Calculated properties

With DFT (r2SCAN), we obtain for BeTh3Si3H2 (P-62m, #189) a conventional cell volume of 175.7 Å³, a number of formula units Z of 1 and a volume per atom of 19.52 Å³.
With DFT (r2SCAN), we obtain for Al2Zn4Sr3 (C2/m, #12) a conventional cell volume (Z = 2) of 449.6 Å³.
Calculations on Ga3Y5 (P63/mcm, #193) with DFT (r2SCAN) yield a conventional cell volume of 424.5 Å³, a number of formula units Z of 2 and a volume per atom of 26.53 Å³.
Calculations on NiIrSn2 (P-3m1) with DFT (r2SCAN) yield a conventional cell volume (4 atoms) of 73.24 Å³.
Calculations on monoclinic wolframite scandium niobate with DFT (PBE) yield a conventional cell volume of 143.0 Å³, a number of atoms in the cell of 12 and a volume per atom of 11.91 Å³.
With r2SCAN+rVV10, we obtain for ErH2Cl (P-3m1) a conventional cell volume of 110.5 Å³ and a number of formula units Z of 2.
With PET-OMat-S (machine-learned potential), we obtain for Mg2Cd3S4Se (I-4m2) a conventional cell volume (20 atoms) of 513.2 Å³.
With r2SCANh, we obtain for CdZn4SeTe4 (R3m) a conventional cell volume (hexagonal axes) of 856.8 Å³ and a number of atoms in the cell of 30.
With DFT (r2SCAN), we obtain for NbAlPtO6 (P-1, #2) a conventional cell volume of 185.8 Å³ and a number of formula units Z of 2.
With DFT (r2SCAN), we obtain for K2LiF6 (P-62m, #189) a conventional cell volume (9 atoms) of 123.9 Å³.
Calculations on Zn4CdO5 (I-4, #82) with MACE-MPA-0 (machine-learned potential) yield a conventional cell volume (20 atoms) of 264.1 Å³ and a volume per atom of 13.20 Å³.
With hybrid DFT (HSE06), we obtain for Pt3MnO6 (Cmmm, #65) (remark: not the ground state) a conventional cell volume (20 atoms) of 225.5 Å³.